Compound	Space group	Method	Result
ordered CuIn0.5Al0.5Te2	I-4, tetragonal	r2SCAN+rVV10	average self-force constant of Cu 66 N/m; average self-force constant of In 119 N/m; average self-force constant of Al 131 N/m; average self-force constant of Te 128 N/m
Ba3SiS5	I4/mcm, tetragonal	r2SCAN+rVV10	average self-force constant of Ba 66 N/m; average self-force constant of Si 319 N/m; average self-force constant of S 115 N/m
LiNO3	R-3c, rhombohedral	r2SCAN	average self-force constant of Li 40 N/m; average self-force constant of N 970 N/m; average self-force constant of O 392 N/m
Ba2ZnO3	C2/c, monoclinic	r2SCAN	average self-force constant of Ba 101 N/m; average self-force constant of Zn 176 N/m; average self-force constant of O 112 N/m
TeF4	P212121, orthorhombic	r2SCAN+rVV10	average self-force constant of Te 495 N/m; average self-force constant of F 139 N/m
Li2Mg2Si4O11	P-1, triclinic	r2SCAN	average self-force constant of Li 51 N/m; average self-force constant of Mg 152 N/m; average self-force constant of Si 780 N/m; average self-force constant of O 348 N/m
InSi23	Pm-3n	r2SCAN	average self-force constant of In 27 N/m; average self-force constant of Si 195 N/m
La2Ag2O2SeS	P4mm, tetragonal	r2SCAN	average self-force constant of Ag 46 N/m; average self-force constant of La 173 N/m; average self-force constant of O 135 N/m; average self-force constant of Se 80 N/m; average self-force constant of S 73 N/m
BaSbF7	P-1, triclinic	r2SCAN	average self-force constant of Ba 91 N/m; average self-force constant of Sb 817 N/m; average self-force constant of F 147 N/m
Ta2NiRuSn2	I-42d, tetragonal	r2SCAN	average self-force constant of Ta 212 N/m; average self-force constant of Ni 174 N/m; average self-force constant of Ru 283 N/m; average self-force constant of Sn 195 N/m
InAlCrF6	C2, monoclinic	r2SCAN+U	average self-force constant of In 27 N/m; average self-force constant of Al 375 N/m; average self-force constant of Cr 221 N/m; average self-force constant of F 127 N/m
solid ethanol (C2H6O)	Pc, monoclinic	r2SCAN+rVV10	average self-force constant of C 819 N/m; average self-force constant of H 228 N/m; average self-force constant of O 487 N/m
BaCeN2	P63/mmc, hexagonal	r2SCAN	average self-force constant of Ba 93 N/m; average self-force constant of Ce 200 N/m; average self-force constant of N 77 N/m
K3VO(CO3)(O2)2	Cm, monoclinic	r2SCAN	average self-force constant of K 42 N/m; average self-force constant of V 715 N/m; average self-force constant of C 899 N/m; average self-force constant of O 301 N/m
RbP4N7	Pnma, orthorhombic	r2SCAN	average self-force constant of Rb 50 N/m; average self-force constant of P 787 N/m; average self-force constant of N 475 N/m
SrInF5	C2/c, monoclinic	r2SCAN	average self-force constant of Sr 128 N/m; average self-force constant of In 364 N/m; average self-force constant of F 103 N/m
Li8SnO6	R-3, rhombohedral	r2SCAN	average self-force constant of Li 90 N/m; average self-force constant of Sn 440 N/m; average self-force constant of O 176 N/m
AgBSe2	P-1	r2SCAN+rVV10	average self-force constant of Ag 60 N/m; average self-force constant of B 233 N/m; average self-force constant of Se 160 N/m
KNbO(P2O7)	P21/c, monoclinic	r2SCAN	average self-force constant of K 29 N/m; average self-force constant of Nb 608 N/m; average self-force constant of P 1025 N/m; average self-force constant of O 359 N/m
CaMnFeF6	P42nm, tetragonal	r2SCAN+U	average self-force constant of Ca 166 N/m; average self-force constant of Mn 160 N/m; average self-force constant of Fe 180 N/m; average self-force constant of F 93 N/m
KGa(SeO3)2	Pnma, orthorhombic	r2SCAN	average self-force constant of K 34 N/m; average self-force constant of Ga 246 N/m; average self-force constant of Se 566 N/m; average self-force constant of O 237 N/m
Ba3SmInS6	R-3c, rhombohedral	r2SCAN+rVV10	average self-force constant of Ba 69 N/m; average self-force constant of Sm 141 N/m; average self-force constant of In 127 N/m; average self-force constant of S 89 N/m
InIrSe3	C2/m	r2SCAN	average self-force constant of In 121 N/m; average self-force constant of Ir 273 N/m; average self-force constant of Se 153 N/m